Computed values

According to r2SCAN, Sr2YTaO6 (C2/m) has an energy separation between the two highest valence bands of 0.04 eV. According to r2SCAN, LaV2O9I (Pbcm) has an energy separation between the two highest valence bands of 0.00 eV. At the r²SCAN+rVV10 level, C9H14ClN3O3 (P21) shows an energy separation between the two highest valence bands of 0.00 eV. At the r2SCAN level, ThV2O9Se (Pbcm) shows an energy separation between the two highest valence bands of 0.00 eV. At the r²SCAN+rVV10 level, Nb6Rb3SBr17 (C2/c) shows an energy separation between the two highest valence bands of 0.02 eV. At the r²SCAN+rVV10 level, CeRb2S2Cl2 (I4/mmm) shows an energy separation between the two highest valence bands of 1.15 eV. At the r2SCAN level, insoluble anhydrite (CaSO4) shows an energy separation between the two highest valence bands of 0.00 eV. At the r²SCAN+U level, Fr6NiSi2O8 (P-1) shows an energy separation between the two highest valence bands of 0.01 eV. At the r²SCAN+rVV10 level, Sr2PbSnSe4 (P2/m) shows an energy separation between the two highest valence bands of 0.62 eV. At the r2SCAN level, Ag2C2O5 (P1) shows an energy separation between the two highest valence bands of 0.45 eV. According to r2SCAN, InTlLi2F6 (R-3) has an energy separation between the two highest valence bands of 1.48 eV. According to r²SCAN+rVV10, ordered Cs0.6Li0.4Br0.6Cl0.4 (I4/mmm) has an energy separation between the two highest valence bands of 0.00 eV.